A vacancy on the calcium sublattice in monoclinic CaAl2SiO6 in #9 was studied in r2SCAN with HSE06 band edges, where its zero-phonon line energy E_ZPL for capture of an electron by the defect with charge -1 equals 3.98 eV, its Franck–Condon relaxation energy on electron trapping by the -1 charge state equals 1.42 eV, its average phonon energy for electron capture in charge state -1 equals 73 meV, its lower-bound Huang-Rhys factor for capture of an electron by the defect with charge -1 equals 19.3, its classical activation energy for non-radiative electron capture by a centre of charge -1 equals 1.16 eV and its PL peak position for radiative electron capture by the -1 charge state equals 2.56 eV.

Within r2SCAN meta-GGA, cubic MgTiRuIr in #216 is found to have a R(450 nm) of 56 %, a R(550 nm) of 46 %, a R(633 nm) of 50 % and a R(650 nm) of 51 %.

triclinic ThU8O18 in #2 was studied in r2SCAN+U, where its 5f orbital population per U atom (occupied states) equals 2.7, its occupied U 5f band center relative to the valence band maximum equals -1.18 eV, its 2p orbital population per O atom (occupied states) equals 4.7 and its occupied O 2p band center relative to the valence band maximum equals -4.16 eV.

Within r2SCAN meta-GGA, tetragonal Zr2WZn in #123 is found to have a wavelength of the dip in reflectivity of 520 nm and a reflectivity at the dip of 46 %.

monoclinic Cd3In2GaP3Se3 in #8 (ε_biax = +0.8% in the (010) plane) was studied in DFT (PBEsol), where its lowest ω_opt(Γ) (< 0 if imaginary) equals 44.47 cm⁻¹.

monoclinic C8H16O5Sn in #15 was studied in r2SCAN+rVV10, where its average electron effective mass equals 40.00 mₑ.

C3H12N12O2 in P-1 was studied in r2SCAN + SOC, where its spin splitting of the valence band equals 0.00 meV, its spin-splitting coefficient α_VB equals 0.00 eV Å, its conduction-band spin splitting equals 0.00 meV and its k-linear conduction-band spin-splitting coefficient equals 0.00 eV Å.

tetragonal AgBiOSe in #129 was studied in SevenNet-l3i5+D3(BJ) (machine-learned potential), where its lowest ω_opt(Γ) (< 0 if imaginary) equals 29.77 cm⁻¹.

Within r2SCAN meta-GGA, Lu5Sn3O in P63/mcm is found to have a C_abs/V of a small sphere in water (400–700 nm) of 14 μm²/μm³ and a C_abs/V of a small sphere in water (700–1350 nm) of 6.0 μm²/μm³.

A neutral rhodium antisite on the gold site (next to 6 Rh and 8 Zn) in trigonal Rh2Au3Zn4 in #164 (supercell size: 36 atoms, reference: pure elements) was studied in r2SCAN meta-GGA, where its E_f equals -0.6 eV.

Within r2SCAN meta-GGA, orthorhombic ZnScAlS4 in #74 (for T = 300 K) is found to have a phononic part of the thermal conductivity for heat flow along the crystallographic a axis of 7.7 W/mK, a LTC along the b-axis of 7.7 W/mK and a κ_L,c of 7.6 W/mK.

Within r2SCAN+rVV10, orthorhombic Sr3TaAs3O in #62 (for T = 600 K) is found to have a heat-carrier mean free path (median) of 17 nm, a median group velocity of heat-carrying phonons of 1.9 km s⁻¹ and a median heat-carrier lifetime of 7.2 ps.